Calculated properties

At the r2SCAN+rVV10 level, Au(001)/wurtzite-structured BeO(11−20) shows an interfacial distance of 2.69 Å.
According to DFT (PBEsol), Hf4Ta4MnFe7 (space group P-43m) has a mean density of states in a window of roughly ±0.4 eV centred on E_F of 0.692 states/eV per atom, a spin polarization ratio near the Fermi energy of 44.77 %, a Voigt–Reuss–Hill shear modulus of 76.30 GPa, a VRH Young's modulus of 204.6 GPa, a C11 of 347.9 GPa and a C12 of 147.5 GPa.
According to r2SCANh, B6Y (space group Pm-3m) has a C33 of 488 GPa, a C44 of 36.4 GPa and a C66 of 36.4 GPa.
At the DFT (r2SCAN) level, InO3Sc (space group Pnma) shows an E_form of -2.71 eV per atom.
According to r2SCAN+rVV10, As2Ba4S (space group I-42d) (absolute temperature 300 K) has an a-axis phonon thermal conductivity κ_ph of 1.1 W m-1 K-1, a lattice contribution to the b-axis thermal conductivity of 1.1 W m-1 K-1 and a lattice thermal conductivity κ_l in the c direction of 1.1 W m-1 K-1.
According to r2SCAN+rVV10, I-42d CuInS2(110) on P21/c SrNb2O6(010) has a work of separation per unit area of 0.54 J m⁻², a shortest distance across the interface of 2.19 Å and an interface dipole potential of 1.24 eV.
According to DFT (r2SCAN), ordered LaGe0.5Si1.5 (space group Fmmm) has an unscreened free-electron (Drude) plasma energy of 5.18 eV, a lowest bare plasma energy over all polarisations of 3.51 eV, a lowest volume plasmon energy E_p of 13.87 eV, a negative of the ratio of the real to the imaginary part of the permittivity at 633 nm of 0.76, a solar absorptivity of the opaque material of 34 % and a T_vis of a 10 nm film of 31 %.
According to DFT (r2SCAN), K3AgF7 (space group Cm) has a mean atomic spin moment of silver including its induced spin density of 1 Bohr magnetons.
At the DFT (PBEsol) level, ZnCuP2O7 (space group P1) shows a polycrystalline transverse sound velocity of 3.254 km/s and a Debye characteristic temperature from elastic data of 485.5 K.
At the r2SCAN+rVV10 level, ordered In0.5Al0.5S (space group C2/m) shows a computed band gap of 0.76 eV.
At the r2SCAN+U level, CaCrLaMnO6 (space group Pc) shows a compression modulus of 192 GPa.
According to r2SCAN+rVV10 and r2SCAN, MgGa2TeSe3 (space group P1) has a centre wavenumber of the strongest Raman band of 126 cm-1, a Raman peak area percent (strongest line) of 39, a Raman scattering efficiency S of the strongest mode of 2400 ×10⁻⁹ per cm per sr, a total Raman scattering efficiency S of 6100 ×10⁻⁹ per cm per sr and a mean ε_∞ of 6.39.